Calculations on Ca2BiO6As (space group Cmc21, no. 36) with DFT-r2SCAN (remark: signs depend on the cell's orientation) yield a SHG coefficient d33 of 0.84 pm/V, a SHG coefficient d31 of -0.72 pm/V and a SHG coefficient d32 of -0.34 pm/V.
With DFT-r2SCAN, we obtain for Zr4SnSb7 (zirconium tin antimonide) (space group Pm, no. 6) an elastic constant C46 of -2.4 GPa.
Calculations on C12H19Ga (space group P-1, no. 2) with r2SCAN+rVV10 yield a H 1s PDOS per atom integrated over occupied states of 0.7 and a DOS-weighted average of E − E_VBM over occupied H 1s states of -5.00 eV.
Calculations on V2Sc2Ge2N (space group I4/mmm, no. 139) with DFT-r2SCAN yield an absolute value of the nuclear quadrupole coupling constant of vanadium of 11.1 MHz, a highest V NQR frequency of 2.37 MHz, a Ge-site Vzz of 0.82 ×10²¹ V/m², a quadrupole asymmetry parameter for germanium of 0.41, an absolute value of the nuclear quadrupole coupling constant of germanium of 3.89 MHz and a highest Ge NQR frequency of 0.640 MHz.
With DFT-HSE06, we obtain for indium replacing cadmium in ordered Cd0.5Zn0.5Te (space group I-42d, no. 122) a (+/0) donor level above the valence band of 1.86 eV and a (+/0) donor level below the conduction band of 0.01 eV.
Calculations on Ca3Ga5 intermetallic (space group Cmcm, no. 63) with DFT-r2SCAN yield a resistivity at 300 K with current parallel to a of 18 μΩ·cm, a ρ (I ∥ b) at 300 K of 70 μΩ·cm and an electrical resistivity along the c axis at 300 K of 47 μΩ·cm.
With DFT-PBEsol, we obtain for GaP (space group R-3m) (+1.5% shear strain between [11-20] and [1-100]) (remark: doubtful) an ε∞ (isotropic average) of 12.64 and a n_avg (long-wavelength limit, mean over directions) of 3.555. As measured, unstrained GaP (F-43m) has an electronic permittivity of 9.1 (300 K) and a refractive index of 3.31.
Calculations on Sc substituting for In (site 2 of 2) in La9In3O2 (space group P-3m1) (1 in 6) with DFT-r2SCAN yield a D(E) averaged from about 0.4 eV below to about 0.4 eV above EF of 0.958 states/eV per atom.
Calculations on C16H12N6O6 (space group P21/c, no. 14) with DFT-r2SCAN yield a r2SCAN band gap before spin-orbit correction of 1.55 eV.
Calculations on Ti3NbMn4 intermetallic (space group Fmmm, no. 69) with DFT-r2SCAN yield a D(E) averaged from about 0.4 eV below to about 0.4 eV above EF of 1.071 states/eV per atom.
Calculations on Gd2S3 (gadolinium sulfide) (space group Pnma, no. 62) with DFT-r2SCAN yield an enthalpy of formation of -2.35 eV per atom.
With DFT-r2SCAN, we obtain for AlV4C2P (space group P-6m2, no. 187) a lightness in the CIE L*a*b* color space of 76, a color coordinate a* of -1, a b* coordinate in CIELAB colour space of 3 and a chroma C* of 3.